r²SCAN+U run on triclinic CrIn2BaF8 (space group #2) finished: total spin moment per formula unit = 4.00 μB
r²SCAN+rVV10 run on orthorhombic Li3KBr4 (space group #31) finished: net magnetic moment per f.u. = 0.00 μ_B
r2SCAN run on orthorhombic BeCuGeO4 (space group #49) finished: net magnetic moment = 0.00 μB per formula unit
PBEsol run on orthorhombic RuScSi finished: net magnetic moment = 0.00 μB per formula unit